{"formula": "KAs4O6(N3)", "sg": "P6/mmm", "case": "(11-20) surface, ending in half a plane of O over KAs4O2N3", "xc": "DFT-r2SCAN", "energy of the lowest unoccupied surface state below the CBM [eV]": 0.24, "tensile surface stress τ averaged over in-plane directions [N/m]": -0.5}
{"formula": "(1 1 1)-oriented MgVO3 surface", "sg": "Cmcm", "case": "O termination above O and MgV", "xc": "DFT-r2SCAN", "energy of the lowest unoccupied surface state below the CBM [eV]": 0.44, "tensile surface stress τ averaged over in-plane directions [N/m]": 1.2}
{"formula": "(1 0 0)-oriented EuCuTeF surface", "sg": "P4/nmm", "case": "EuCuTeF termination above EuCuTeF", "xc": "DFT-r2SCAN", "energy of the lowest unoccupied surface state below the CBM [eV]": 0.29, "tensile surface stress τ averaged over in-plane directions [N/m]": 0.1}
{"formula": "(1 1 3)-oriented UP2S7 surface", "sg": "Fddd", "case": "a half layer of S termination above S, a half layer of S and PS", "xc": "r2SCAN+rVV10", "energy of the lowest unoccupied surface state below the CBM [eV]": 0.47, "tensile surface stress τ averaged over in-plane directions [N/m]": 0.2}